Simulation summary

Calculations on P21/c La2SiO5(010) on Fm-3m TaC(100) with r2SCAN+rVV10 (remark: an idealized interface; this method failed its lab check) yield an inverse interface capacitance 1/Ci (ions frozen) of 1.9 m²/F and a clamped-ion equivalent oxide thickness change ΔEOT of 0.7 Å. Calculations on NiPt2O6 in P-31m with r2SCAN+U yield a 3d orbital population per Ni atom (occupied states) of 8.1, an occupied Ni 3d band centre relative to EF of -3.25 eV, a 5d orbital population per Pt atom (occupied states) of 7.4, an occupied Pt 5d band centre relative to EF of -4.54 eV, a 2p orbital population per O atom (occupied states) of 4.8 and an occupied O 2p band centre relative to EF of -3.96 eV. With r2SCAN, we obtain for RbIrF6 in R-3m a net spin moment of 0.00 Bohr magnetons per atom. With r2SCAN+rVV10, we obtain for hexagonal MoP(10-11) deposited on orthorhombic V2B3(010) a work of separation (WoS) of 4.98 J m-2, a minimum interfacial distance of 2.34 Å and a ΔΦ (MoP relative to V2B3) of 0.34 eV. With HSE06, we obtain for CsCuF3 in I4/mcm a max abs(m) in Cu atomic spheres of 0.79 Bohr magnetons. Calculations on GeSb4Se4 in P-3m1 with r2SCAN yield a minimum swap energy ΔE_swap over pairs of unlike atoms of 0.00 eV. With r2SCAN, we obtain for Sc2MgAg in P4/mmm a shear elastic modulus of 34.1 GPa, an elastic modulus of 86.9 GPa, a negative ratio of transverse to axial strain of 0.28, a ρ of 4.30 g/cm³, a bulk modulus −V(∂P/∂V) of 63.8 GPa and an AU of 1.5. Calculations on β-NaFeO2-type LiGaS2 (at 600 K) with r2SCAN yield a 50% quantile of the κL-weighted phonon frequency distribution of 53 cm^-1 and a 90% quantile of the κL-weighted phonon frequency distribution of 117 cm^-1. Calculations on Sc4AuPSe2 in P2/m with r2SCAN yield an ε1 at 633 nm of 2.7 and an ε2 at 633 nm of 8.9. With r2SCAN, we obtain for MgGa2 in P63/mmc an interband contribution to ε2 at 0.5 eV of 20, an interband contribution to ε2 at 0.75 eV of 19, an interband contribution to ε2 at 1 eV of 22, an interband contribution to ε2 at 1.25 eV of 22, an interband contribution to ε2 at 1.5 eV of 26 and an interband contribution to ε2 at 2 eV of 86. Calculations on Tl4TeSe4 in C2/m with r2SCAN+rVV10 yield a Te–Se nearest-neighbor distance of 2.80 Å and a Tl–Se nearest-neighbor distance of 2.99 Å. With r2SCAN, we obtain for CsRbBi2O4 in C2 an absolute value of eQV_zz/h at the rubidium nucleus of 17.6 MHz and a highest NQR transition frequency for Rb of 9.34 MHz. Calculations on Fe on the Al site (Fe(Al)) in Sr6Al7O16F in I-42d (site 16e at 0.02 0.73 0.39, in the growth that favours it most) with r2SCAN with HSE06 band edges yield an E_form at the VBM (q = -1) of 5.36 eV and an E_form at the VBM (q = -2) of 11.11 eV. With r2SCAN+rVV10, we obtain for RbSiAsS4 in P21/m a principal EFG component Vzz at the Rb site of -2.70 ×10²¹ V/m², an EFG asymmetry (Rb) of 0.94, an absolute value of eQV_zz/h at the rubidium nucleus of 8.73 MHz, a highest NQR transition frequency for Rb of 4.97 MHz, a principal EFG component Vzz at the Si site of -3.25 ×10²¹ V/m² and an EFG asymmetry (Si) of 0.15. Calculations on Ga2Ge3Bi5 in R-3m with r2SCAN+rVV10 yield a net spin moment of 0.00 Bohr magnetons per atom. With r2SCAN, we obtain for double perovskite Sr2ErMoO6 (remark: 4f moments left out; the magnetic order is undecided) a net spin moment of 0.10 Bohr magnetons per atom. Calculations on Ba2IrAu in R3m (+2.4% biaxial strain in the (0001) plane) with r2SCAN (remark: doubtful: the average over energy may be far from the value at the Fermi level itself, and can even change the other way) yield a density of states N(E) averaged over approximately EF ± 0.2 eV of 0.655 states/eV per atom. Calculations on Ca3AlAs3 in Cmce with r2SCAN+rVV10 yield an average volume per atom of 25.0 Å^3/atom. With r2SCAN, we obtain for ZrRh4Zn3 in P4/mmm a density of states at the Fermi energy of 0.34 per eV per atom. Calculations on Fe on the Mg site (Fe(Mg)) in non-crystalline O60Si20Ca10Mg10 with HSE06 (remark: this method missed its lab check; a learned potential made the glass; HSE06 spreads holes too much in silica) yield a site-to-site standard deviation of the vertical transition level (+1 → 0) relative to the valence band maximum of 0.32 eV, a site-to-site standard deviation of the vertical transition level (0 → +1) relative to the valence band maximum of 0.38 eV and a site-to-site standard deviation of the vertical transition level (-1 → 0) relative to the valence band maximum of 0.39 eV. With PBEsol, we obtain for Na2HgF4 in C2/m an average electron effective mass of 0.70 m₀. With r2SCAN, we obtain for Zr5AgBi3 in P63/mcm an interband contribution to ε2 at 3 eV of 12 and an interband contribution to ε2 at 5 eV of 14. With PBEsol, we obtain for Zn3STe2 in Imm2 (remark: doubtful) a static εr of 11.2. With r2SCAN+rVV10, we obtain for Rb2SrCeBr8 in P2/m a barycentre of the filled part of the Br 4p band referenced to the valence band edge Ev of -1.35 eV. Calculations on Nb2IrPt5 in I4/mmm (-2% uniaxial strain along [100]) with HSE06 yield a lowest zone-center optical phonon frequency (negative if imaginary) of 58.55 cm^-1. Calculations on cubic ZrC(100) deposited on cubic Cu(111), coincidence cell 2 with r2SCAN+rVV10 yield a work of separation (WoS) of 2.36 J m-2, a minimum interfacial distance of 2.06 Å and a ΔΦ (ZrC relative to Cu) of -0.889 eV. Calculations on the Au3Cu(11-20) surface in R-3m (4.3 Å film) with HSE06 (remark: doubtful: it includes the strain energy of another functional's geometry) yield a surface formation energy of 1.10 J m-2. With r2SCAN, we obtain for the 121Sb nuclear gamma resonance (NGR) spectrum of CuZnSb2 in Amm2 a site-averaged isomer shift δIS (rel. to InSb) of -2.01 mm/s. Calculations on BaNb4O5F in P4/mmm with r2SCAN (remark: metallic, and in good metals electrons carry most of the heat) yield a ratio of bulk modulus to shear modulus of 1.70, a P-wave velocity VP of 6.84 km/s, a shear-wave speed cs of 3.93 km/s, an average sound velocity of 4.36 km/s, a θD of 548 K and a minimum lattice contribution to the thermal conductivity of 1.5 W/m-K. Calculations on SrLa2Fe6Si6 in I4/mmm with r2SCAN yield a density of states at the Fermi energy of 0.48 per eV per atom. With r2SCAN+rVV10, we obtain for PtN2O2 in R-3m (at 3 GPa) a lowest zone-center optical phonon frequency (negative if imaginary) of 89.71 cm^-1. With r2SCAN+DMFT at 600 K with a fixed double counting, paramagnetic, we obtain for ZrTiMn2Ge2 in P-62m (double counting: fixed, bands: r2scan, kelvin: 600) an Eg (DMFT, paramagnetic) of 0.0 eV, a long-time local moment from DMFT of 1.73 Bohr magnetons and a DMFT instantaneous local magnetic moment of 2.56 Bohr magnetons.